Simulation summary

formula & space group & functional & volume of the conventional unit cell [Å³] & number of formula units Z \\
\hline
Cr$_{4}$InNiS$_{8}$ & F$\bar{4}$3m & r2SCAN & 1012 & 4 \\